Simulation summary

| Crystal | Space group | Theory | Remark | Magnetic moment per formula unit [μB] |
|---|---|---|---|---|
| CaAcCr2O8 | I-4m2 | r2SCAN+U | - | 0.00 |
| monoclinic FeBaON | P21, monoclinic | DFT (r2SCAN) | - | 0.00 |
| CuMg5O6 | Pmma | r2SCAN+U | the magnetic order is undecided | 1.00 |
| rhombohedral RbCs3O2 | R-3m, rhombohedral | DFT (r2SCAN) | - | 0.00 |
| orthorhombic NiFeCo2 | Pmm2, orthorhombic | vdW-DF2 | another spin order may be lower | 6.19 |
| tetragonal Ni2K3F7 | I4/mmm, tetragonal | r2SCAN+U | - | 0.00 |
| C18H28CuF2N4O6 | P-1 | r2SCAN+rVV10 | - | 1.00 |
| orthorhombic BeMg2Se3 | Cmc21, orthorhombic | DFT (r2SCAN) | - | 0.00 |
| hexagonal Cd2Ca | P6/mmm, hexagonal | DFT (r2SCAN) | - | 0.00 |
| monoclinic PuCu2Br6 | P21/c, monoclinic | r2SCAN+U+rVV10 | - | 4.00 |
| VSn2 | P6422 | DFT (r2SCAN) | another spin order may be lower | 1.00 |
| olivine MnNaPO4 | - | hybrid DFT (HSE06) | - | 0.00 |
| monoclinic Mn4Y2O7 | C2/m, monoclinic | r2SCAN+U | - | 0.00 |
| monoclinic CaAs2Se4 | C2/c, monoclinic | DFT (r2SCAN) | - | 0.00 |
| D023-Ga3Zr | - | DFT (LDA) | - | 0.00 |
| rhombohedral LaFeO3 | R-3c | PBEsol+SOC | other calculations of this phase find no net moment | 3.65 |